β-silver gallate, conduction electrons | HSE06+SOC | Seebeck coefficient at 900 K and a carrier concentration of 1e+18 cm⁻³: -476 uV/K | Seebeck coefficient at 900 K and a carrier concentration of 1e+19 cm⁻³: -282 uV/K | Seebeck coefficient at 900 K and a carrier concentration of 1e+20 cm⁻³: -114 uV/K
Ca2Sn3O8 (C2/m), holes | r2SCAN+SOC (remark: The holes are so heavy that they may hop rather than move in bands, which the calculation assumes) | Seebeck coefficient at 900 K and a carrier concentration of 1e+18 cm⁻³: 883 uV/K | Seebeck coefficient at 900 K and a carrier concentration of 1e+19 cm⁻³: 685 uV/K | Seebeck coefficient at 900 K and a carrier concentration of 1e+20 cm⁻³: 486 uV/K | Seebeck coefficient at 900 K and a carrier concentration of 1e+21 cm⁻³: 288 uV/K
BaPt(SO4)2 (C2/m), conduction electrons | r2SCAN+SOC | Seebeck coefficient at 900 K and a carrier concentration of 1e+18 cm⁻³: -778 uV/K | Seebeck coefficient at 900 K and a carrier concentration of 1e+19 cm⁻³: -579 uV/K | Seebeck coefficient at 900 K and a carrier concentration of 1e+20 cm⁻³: -380 uV/K | Seebeck coefficient at 900 K and a carrier concentration of 1e+21 cm⁻³: -174 uV/K
LiBaAs (P-6m2), conduction electrons | r2SCAN+SOC (remark: The undoped crystal's own electrons and holes change the coefficient by 10 μV/K or more up to 10¹⁸ per cm³ at 900 K, and the second set's often at heavier doping and lower temperature too. Those values hang on the gap, and on giving electrons and holes the same relaxation time. r2SCAN usually makes a gap too narrow. HSE06 gives these bands a gap of 1.20 eV) | Seebeck coefficient at 900 K and a carrier concentration of 1e+18 cm⁻³: -594 uV/K | Seebeck coefficient at 900 K and a carrier concentration of 1e+19 cm⁻³: -444 uV/K | Seebeck coefficient at 900 K and a carrier concentration of 1e+20 cm⁻³: -281 uV/K | Seebeck coefficient at 900 K and a carrier concentration of 1e+21 cm⁻³: -184 uV/K